Simulation summary

DFT (PBE) run on tetragonal BaTiO3 (P4mm) finished: conventional cell volume = 67.51 Å³, number of atoms in the cell = 5
PET-OMat-S (machine-learned potential) run on Nb₄CrN₅ (I4/mmm) (remark: not the ground state) finished: unit cell volume (Z = 2) = 213.9 Å³
PBE+D3(BJ) run on GaAlP₂ (P4̄m2) finished: volume of the unit cell = 81.95 Å³, number of formula units Z = 1
PET-MAD-S 1.6 (machine-learned potential) run on C54 TiSi2 (Fddd) finished: cell volume = 332.5 Å³, number of formula units Z = 8, volume per atom = 13.85 Å³
r²SCAN+rVV10 run on calcium selenogallate (Cccm) finished: conventional cell volume (28 atoms) = 697.5 Å³
PBEsol+D3(BJ) run on SnSe2 (I-42d) (remark: doubtful: it relaxed to a cell whose proportions differ from the given one's by over 8%) finished: cell volume = 329.1 Å³, number of atoms in the cell = 12
vdW-DF-C09 run on cubic perovskite caesium magnesium fluoride finished: unit-cell volume (5 atoms) = 73.92 Å³
DFT (PBEsol) run on Ti2TaSn (P4/mmm) finished: volume of the unit cell = 70.45 Å³, number of formula units Z = 1, volume per atom = 17.61 Å³
r2SCAN meta-GGA run on Ti₂Mo₂N₃ (I4/mmm) finished: conventional cell volume (Z = 2) = 149.5 Å³, volume per atom = 10.68 Å³
PET-OMAD-S (machine-learned potential) run on V₃RuN (Pm3̄m) finished: cell volume V (Z = 1) = 57.82 Å³, volume per atom = 11.56 Å³
r2SCAN meta-GGA run on Cr₂FeB₂ (P4/mbm) finished: cell volume V = 87.90 Å³, number of formula units Z = 2
r2SCAN meta-GGA run on Cu₄Au₄Zn (I4/mmm) finished: cell volume (Z = 2) = 260.6 Å³
SCAN+rVV10 run on ZrCrB (P4/nmm) finished: unit cell volume = 76.32 Å³, number of formula units Z = 2
r2SCAN meta-GGA run on Pb₂YOsO₆ (C2/m) finished: volume of the unit cell = 280.6 Å³, number of formula units Z = 2
r²SCANh run on CsHTeO₃ (P1) finished: unit cell volume = 121.7 Å³, number of formula units Z = 1, volume per atom = 20.28 Å³
r2SCAN meta-GGA run on ordered PbTe₀.₅Se₀.₅ (R3̄m) finished: conventional cell volume (hexagonal axes, 12 atoms) = 384.8 Å³
revPBE+D3(BJ) run on InGa₄Sb₅ (I4̄m2) finished: unit cell volume = 594.4 Å³, number of formula units Z = 2
r²SCAN+rVV10 run on HgCd₂Se₂S (Cmc2₁) finished: conventional cell volume (24 atoms) = 658.3 Å³
r2SCAN meta-GGA run on 5H-CaAlSi (P6̄m2) finished: unit cell volume (Z = 5) = 333.2 Å³
DFT (PBE) run on KNa₂CuO₂ (I4mm) finished: unit cell volume = 211.1 Å³, number of atoms in the cell = 12
MACE-MPA-0 (machine-learned potential) run on In₂GaAlO₆ (R3) finished: unit cell volume (hexagonal axes, 30 atoms) = 329.8 Å³
SCAN+rVV10 run on delafossite AgAlO2 (R-3m) finished: unit-cell volume (hexagonal axes, 12 atoms) = 130.4 Å³
r2SCAN meta-GGA run on Mo₂Pd₉Cu (P4/mmm) finished: unit-cell volume (12 atoms) = 176.4 Å³, volume per atom = 14.70 Å³
r²SCAN+D3(BJ) run on WO3 (Cmcm) finished: unit cell volume = 255.1 Å³, number of formula units Z = 4